Simulation summary

c-BP / HSE06+D3 / calculated band gap 1.91 eV [lab value: band gap 2.0 eV (adamantine, 300 K)]
Y3Mn2Sb3O14 (R-3m) / r2SCAN+U shifted to the HSE06 gap / calculated absorption onset energy minus bandgap 1.01 eV / direct absorption onset at α = 10 μm⁻¹ 5.37 eV / linear absorption coefficient (direct transitions, 589 nm) 0.00 per μm / ideal PCE at 0.5 μm absorber thickness (direct transitions only) 2.4 %
CaYNi₄Sn₂ (#187) / r²SCAN / elastic tensor component C11 184 GPa / elastic tensor component C12 83.7 GPa / elastic tensor component C13 28.5 GPa / elastic tensor component C33 60.8 GPa / elastic tensor component C44 30.8 GPa
CsBa₂CoO₄ (#63) / r2SCAN+U / electron effective mass m* 36.00 m_e
NaCu₃O₂ (#72) / r2SCAN+U / modulus of elasticity in shear 20 GPa / tensile modulus 56 GPa
Mg₃MnNi₂ (#227) / r²SCAN / formation energy -0.17 eV per atom
NbVO₄ (#12), calculated at 600 K / r2SCAN+U / cubic anharmonicity of the forces at classical thermal amplitudes as a percentage of the harmonic term 21 / percentage of the inverse lifetime of heat-carrying phonons due to four-phonon collisions 9 / Wigner coherence term as a percentage of total κ_L 11
ScCr₆Ge₆ (#38) / r²SCAN / net magnetic moment μ 0.00 μB/atom